r2SCAN+rVV10 run on HgSnSe (Cmme, orthorhombic) finished: volume of the unit cell = 318.6 Å³, number of formula units Z = 4
r2SCAN meta-GGA run on SnMoO4 (I41/a) finished: cell volume (24 atoms) = 340.8 Å³
r2SCAN meta-GGA run on Sr2BeReN4 (P21/m) finished: cell volume V = 234.1 Å³, number of atoms in the cell = 16
r2SCAN meta-GGA run on Zr2Nb (P4/nmm) finished: volume of the conventional unit cell = 129.1 Å³, number of atoms in the cell = 6
DFT (PBE) run on K4PbO4 (P-1, triclinic) finished: cell volume = 393.7 Å³, number of formula units Z = 2
DFT (PBE) run on BeF2 (I-4m2, tetragonal) finished: conventional cell volume (Z = 10) = 570.0 Å³, volume per atom = 19.00 Å³
r2SCAN meta-GGA run on LaRuZn (P-62m) finished: conventional cell volume = 180.1 Å³, number of atoms in the cell = 9, volume per atom = 20.01 Å³
rev-vdW-DF2 run on InGa2N2Sb (P3m1, trigonal) finished: volume of the conventional unit cell = 111.4 Å³, number of atoms in the cell = 6
SCAN run on L10 ZnPt finished: unit cell volume (Z = 1) = 27.56 Å³
r2SCAN meta-GGA run on TbDy2Pd (Pnma) finished: unit cell volume = 441.3 Å³, number of formula units Z = 4
r2SCAN meta-GGA run on Zr5N6 (C2/m) finished: unit cell volume = 286.4 Å³, number of atoms in the cell = 22
r2SCAN meta-GGA run on Pd2AlSi (P21, monoclinic) finished: unit cell volume = 112.7 Å³, number of formula units Z = 2